Computed values

orthorhombic CdGaSbTe (Pmn21, no. 31) (temperature: 300, bands: hse06, carriers: electrons, doping: 19) was studied in AMSET without the carriers' screening of phonons (r2SCAN's bands fitted to HSE06's, with spin-orbit coupling), where its mobility of electrons at 300 K by AMSET equals 2565 cm²/(V s), its mobility of electrons at 300 K by AMSET along the second-best axis equals 2436 cm²/(V s), its share of polar phonons in the pure crystal's scattering of electrons at 300 K equals 96 %, its rate at which polar phonons scatter electrons in the pure crystal at 300 K equals 9.3 per ps, its mobility with 10¹⁹ electrons per cm³ at 300 K by AMSET equals 841 cm²/(V s) and its conductivity with 10¹⁹ electrons per cm³ at 300 K by AMSET equals 1347 S/cm.